Calculated properties

Al₂BNP₂ (Cm) by revPBE0 -> calculated band gap 1.6 eV
CoHf₂IrNi₂Si₆ (R3m), periodic 2/2 multilayer by r²SCAN -> calculated band gap 0.0 eV
NbRh2Zn (I4/mmm) by LDA -> calculated band gap 0.0 eV
potassium thallium bismuth iodide (K₂TlBiI₆) (R3) by r2SCAN+rVV10 -> calculated band gap 2.2 eV
Mn-Ru-Ir compound MnRuIr₄ (Pmmm) by r²SCAN -> calculated band gap 0.0 eV
BiAl₀.₅Fe₀.₅O₃ (R3c), configurationally random alloy by HSE06 -> calculated band gap 3.5 eV
samarium zirconium fluoride (SmZrF₇) (P2₁) by HSE06 (remark: 4f levels left out) -> calculated band gap 8.4 eV
Sr-Ni-Sn compound SrNiSn (P4/nmm) by r²SCAN -> calculated band gap 0.0 eV
C16H22N2 (P-1) by HSE06 -> calculated band gap 4.2 eV
hafnium tantalum nitride (HfTaN) (P3m1), in the HfZrN lattice by HSE06 -> calculated band gap 0.0 eV
Br₆H₂Pd (C2/c) by r2SCAN+rVV10 -> calculated band gap 1.0 eV
Mg₅OSe₄ (Immm) by MS2 -> calculated band gap 1.9 eV
Mn-Pd-Al compound MnPdAl (P6₃/mmc) by r²SCAN -> calculated band gap 0.0 eV
thallium aluminum telluride (TlAlTe₂) (I-42d) by HSE06+D3 -> calculated band gap 2.1 eV
strontium neptunium oxide (Sr₂NpO₅) (C2/c) by HSE06 -> calculated band gap 4.1 eV
yttrium ruthenium palladium silicide (Y₂RuPd₃Si₄) (P-4m2) by r²SCAN -> calculated band gap 0.0 eV